Calculations on SnInPt₂ (space group P4/mmm) with r²SCAN yield a computed band gap E_g of 0.00 eV.
Calculations on SnGaIr₂Sr (space group P4/nmm) with r²SCAN yield a N_4d(E_F) of Sr in states/(eV·Sr atom) of 0.30, a N_5d(E_F) of Ir in states/(eV·Ir atom) of 0.37, a N_4s(E_F) of Ga in states/(eV·Ga atom) of 0.063, a N_4p(E_F) of Ga in states/(eV·Ga atom) of 0.36, a N_5s(E_F) of Sn in states/(eV·Sn atom) of 0.061 and a N_5p(E_F) of Sn in states/(eV·Sn atom) of 0.23.
Calculations on LuLi₃Br₆ (space group C2) with r²SCAN with spin–orbit coupling yield a spin-orbit-induced spin splitting in the valence band of 0.00 meV, a conduction-band spin splitting of 0.00 meV and a linear spin-splitting coefficient of the conduction band of 0.06 eV Å.
With r²SCAN+rVV10, we obtain for Th(111) [Fm3̄m] with a NiTe₂(0001) [P3̄m1] overlayer an ideal work of separation (W_sep) of 1.94 J m-2, a d_min (film–substrate) of 3.01 Å and a Φ(NiTe₂) − Φ(Th) of 1.13 eV.
Calculations on the (100) surface of Sr2CeO4 (space group Pbam) (ending in O over O and Sr, from the bulk band edges) with r²SCAN yield an E_vac − E_VBM of 5.41 eV.
Calculations on RbBaBr3 (space group Pnma) with HSE yield a computed band gap E_g of 5.47 eV.
Calculations on SrIn2F8 (space group C2/m) with r²SCAN yield an elastic modulus c11 of 210 GPa, an elastic modulus c12 of 67.4 GPa, an elastic modulus c13 of 61.0 GPa, an elastic modulus c22 of 200 GPa, an elastic modulus c23 of 71.7 GPa and an elastic modulus c33 of 167 GPa.
With HSE, we obtain for GdRbF₄ (space group P4/mmm) a computed min. direct gap of 8.48 eV.
Calculations on CaSr₂O₃ (space group P3̄m1) with SOGGA yield a V/N of 15.7 A^3/atom.
With r²SCAN+D3(BJ), we obtain for MoHf₂S₆ (space group R3̄) (at a pressure of 2 GPa) a computed band gap E_g of 0.00 eV.
Calculations on holes in Na₃H₅Se₄O₁₆ (space group P1̄) with HSE06 with spin–orbit coupling (remark: The holes are so heavy that they may hop rather than move in bands, which the calculation assumes) yield a highest power factor normalised by the relaxation time at room temperature of 4.9 ×10¹⁰ W/(m K² s) and a highest power factor normalised by the relaxation time at 600 K of 4.9 ×10¹⁰ W/(m K² s).
Calculations on TiHf2B6 (space group P6/mmm) with r²SCAN yield a formation energy from the elements of -1.07 eV atom⁻¹.
With r²SCAN, we obtain for half-Heusler CoZrSb (space group F4̄3m) an average QTAIM atomic volume of Zr of 14.6 Å³, an average QTAIM atomic volume of Co of 15.7 Å³ and an average QTAIM atomic volume of Sb of 25.5 Å³.
Calculations on FeMo₂B₂ (space group P4/mbm) (ε_biax = +2.4% in the (110) plane, all other strains zero) with PBEsol+DMFT yield a largest local d moment surviving at long times in the paramagnet of 1.736 μ_B and a largest instantaneous d-shell magnetic moment of 2.280 μ_B.
With HSE, we obtain for Ac₄N₂O₃ (space group C2/m) a computed band gap E_g of 2.43 eV.
With r²SCAN+rVV10, we obtain for a-SiH (atomic ratio Si:H = 50:50, mass density 2.073 g cm⁻³) (remark: a learned potential made the glass) an ε_∞ of 9.64 and a static permittivity ε_s of 12.0.
With HSE, we obtain for Ca2SSe (space group P-4m2) a computed band gap E_g of 3.99 eV.
With r²SCAN, we obtain for In₃Co₂ (space group C2/m) an elastic modulus c11 of 148 GPa, an elastic modulus c12 of 44.1 GPa, an elastic modulus c13 of 53.1 GPa, an elastic modulus c22 of 157 GPa, an elastic modulus c23 of 38.8 GPa and an elastic modulus c33 of 202 GPa.
With r²SCAN with spin–orbit coupling, we obtain for holes in Al₈C₃N₄ (space group R3̄m) (remark: The undoped crystal's own electrons and holes change the coefficient by 10 μV/K or more up to 10²¹ per cm³ at 300 K, up to 10²¹ at 600 K and up to 10²¹ at 900 K, and the second set's often at heavier doping and lower temperature too. Those values, of which some even have their sign reversed, hang on the overlap, and on giving electrons and holes the same relaxation time. r2SCAN can close a real gap. HSE06 gives these bands no gap) a thermopower at 600 K for a doping level of 1e+18 cm⁻³ of -1 μV K⁻¹, a thermopower at 600 K for a doping level of 1e+19 cm⁻³ of -1 μV K⁻¹, a thermopower at 600 K for a doping level of 1e+20 cm⁻³ of -1 μV K⁻¹ and a thermopower at 600 K for a doping level of 1e+21 cm⁻³ of -2 μV K⁻¹.
Calculations on Ag₂LiGe (space group Fm3̄m) with r²SCAN yield a 4d-projected electron count per Ag site in the occupied bands of 9.8, an E_F-referenced center of mass of the occupied Ag 4d partial DOS of -5.17 eV, a 4s-projected electron count per Ge site in the occupied bands of 1.6, an E_F-referenced center of mass of the occupied Ge 4s partial DOS of -8.62 eV, a 4p-projected electron count per Ge site in the occupied bands of 3.5 and an E_F-referenced center of mass of the occupied Ge 4p partial DOS of -3.10 eV.
With r²SCAN+rVV10 shifted to the HSE06 gap, we obtain for SnCl₄·2H₂O (space group Pbcn) a direct optical absorption onset E_onset at 1 μm⁻¹ of 4.63 eV, a computed absorption onset relative to the band gap of 0.35 eV, a direct optical absorption onset E_onset at 10 μm⁻¹ of 5.26 eV, a direct contribution to the absorption coefficient at 589 nm of 0.00 per μm and a η_max of an ideal 0.5 μm thick solar cell (direct transitions only) of 0.0 %.
Calculations on AlZr₂Si₃ (space group Amm2) with r²SCAN yield a N(E_F) of 0.25 per eV per atom.
With r²SCAN, we obtain for SnAgDy (space group P6₃mc) a plasma energy of 1.91 eV, a square root of the mean-square Fermi velocity of 5.23 ×10⁵ m/s, a λ × ρ_0 of 78.3 ×10⁻¹⁶ Ω m², a lowest plasma frequency ω_p of 1.31 eV, a maximum Drude plasma frequency of 2.14 eV and a ρ_0λ along the best axis of 64.3 ×10⁻¹⁶ Ω m².
With r²SCAN+U, we obtain for α-TiO a magnetic moment per atom of 0.00 μB per atom.
Calculations on ordered Mg₂.₅Zn₀.₅Rh₂ (space group P4/mmm) with r²SCAN yield a ρλ along the worst axis of 14.9 ×10⁻¹⁶ Ω m².
Calculations on TlRb₂SbBr₆ (space group Fm3̄m) with r²SCAN+rVV10 yield a magnetic moment per atom of 0.00 μB per atom.
With r²SCAN, we obtain for In₂CdGeN₄ (space group Pnma) a formation energy from the elements of -0.08 eV atom⁻¹.
Calculations on Zn₃FeHf₄ (space group P4/mmm) with r²SCAN yield an elastic shear modulus of 55.8 GPa, a Young's modulus of elasticity of 146 GPa, a negative ratio of transverse to axial strain of 0.31, a density of 11.6 g/cm3, a bulk modulus B of 127 GPa and a universal anisotropy of 0.72.
With r²SCAN+D3(BJ), we obtain for ordered Ba₀.₂₅Sr₀.₇₅S (space group P4/mmm) a computed band gap E_g of 2.71 eV.
With r²SCAN, we obtain for Pd₅Mg₆Sb (space group Immm) a 4d-projected electron count per Pd site in the occupied bands of 9.7, an E_F-referenced center of mass of the occupied Pd 4d partial DOS of -3.09 eV, a 5s-projected electron count per Sb site in the occupied bands of 1.8, an E_F-referenced center of mass of the occupied Sb 5s partial DOS of -9.81 eV, a 5p-projected electron count per Sb site in the occupied bands of 4.4 and an E_F-referenced center of mass of the occupied Sb 5p partial DOS of -3.65 eV.
With r²SCAN+rVV10, we obtain for YOF(0001) [R3̄m] with a PdCu₃(111) [Pm3̄m] overlayer a d_min (film–substrate) of 2.36 Å and an interface dipole barrier of 0.713 eV.
With r²SCAN+rVV10, we obtain for Bi₂Ta₂O (space group P1) a computed band gap E_g of 0.00 eV.